First-principles data

scandium vanadate (ScVO4) (space group P2/c, #13); r2SCAN; unit cell volume 122.4 Å³; number of formula units Z 2
Sr4SeTe3 (space group Cmmm, #65); r2SCAN; unit cell volume 575.4 Å³; number of atoms in the cell 16
NbVO4 (space group C2/m); r2SCAN+U; unit cell volume 307.2 Å³; number of formula units Z 4
ZnMoF6 (space group R-3); r2SCAN+U; unit cell volume (hexagonal axes) 315.1 Å³; number of atoms in the cell 24; volume per atom 13.13 Å³
BaBiS2F (space group P4/nmm); rev-vdW-DF2; unit cell volume 254.3 Å³; number of formula units Z 2; volume per atom 25.43 Å³
SnCu3 (space group P63/mmc, #194); r2SCAN; unit cell volume 112.5 Å³; number of atoms in the cell 8
HfRuNiZn (space group Pmmm); PBEsol; unit cell volume (4 atoms) 56.23 Å³
MoHfC (space group P3m1, #156); PBEsol; unit cell volume (Z = 1) 41.38 Å³